Task: estimate the Meep, on r2SCAN+rVV10 result for Ru4GaGe3 (space group Im-3m).
Answer: dense-line contrast of the mask 99.0 % and mask ΔBF between two pitches 7.9 nm